Crystal & Symmetry & Theory & Result \\
\hline
AgInSn & P42/mmc & r2SCAN+D3(BJ)+SOC & E_form 0.02 eV/atom \\
LiGa2Ge & P4/mmm & PET-OMat-S (machine-learned potential) & mean atomic volume 17.3 Å3/atom \\
Bi(TeO3)F & Pca21 & r2SCAN & E_form -1.52 eV/atom \\
EuZn2 & Imma & r2SCAN+U & mean local plus induced spin moment per Eu atom 7.37 μ_B \\